Calculated properties

| crystal | symmetry | theory | remark | bulk modulus B [GPa] |
|---|---|---|---|---|
| Ru2Ge | P-62m | MACE-MPA-0 (machine-learned potential) | - | 227 |
| Ti5Co7 | P-3m1 | MEAM (force field) | - | 178 |
| SrLaCuS3 | Pnma | r2SCAN meta-GGA | - | 68 |
| In5AlN4P2 | P3m1 | PET-OMAD-S (machine-learned potential) | - | 102 |
| PbCd2SeTe2 | P3m1 | SevenNet-0 (machine-learned potential) | - | 32 |
| ordered Ba0.5Sr0.25Ca0.25 | F-43m | r2SCAN meta-GGA | - | 11 |
| TaCoIrAl5 | P1 | MACE-MPA-0 (machine-learned potential) | doubtful: it relaxed to a cell whose proportions differ from the given one's by over 8% | 152 |
| Sr2TlInBr5Cl | P1 | GGA-PBEsol | - | 19 |
| TlPr3O6 | Cmc21 | r2SCAN meta-GGA | - | 123 |
| RbHoO2 | R-3m | r2SCAN meta-GGA | - | 91 |
| TaNb4 | I4/m | r2SCAN meta-GGA | - | 181 |
| MgSn3Te4 | P4/mmm | r2SCAN+rVV10 | - | 47 |
| Sr3SnS4 | Pmmm | r2SCAN+rVV10 | - | 56 |
| TiRhZnAl | F-43m | r2SCAN meta-GGA | - | 167 |
| Al2W5 | R-3m | r2SCAN meta-GGA | - | 223 |
| AgSn2Sb | R-3m | MACE-MPA-0 (machine-learned potential) | - | 40 |